First-principles data

When Sr2ScSbO6 (I4/m) is calculated with r²SCAN, the electrons per atom (filled shells, Sc 3d) is 1.3, the band centre from the valence band top (filled shells, Sc 3d) is -2.54 eV, the electrons per atom (filled shells, Sb 5s) is 0.6, the band centre from the valence band top (filled shells, Sb 5s) is -7.43 eV, the electrons per atom (filled shells, Sb 5p) is 1.0 and the band centre from the valence band top (filled shells, Sb 5p) is -4.26 eV.

When YFeCoB2 (I-4m2, #119) is calculated with r²SCAN, the electrons per atom (filled shells, Y 4d) is 1.9, the band centre from the Fermi level (filled shells, Y 4d) is -3.02 eV, the electrons per atom (filled shells, Fe 3d) is 6.9, the band centre from the Fermi level (filled shells, Fe 3d) is -1.98 eV, the electrons per atom (filled shells, Co 3d) is 7.9 and the band centre from the Fermi level (filled shells, Co 3d) is -2.20 eV.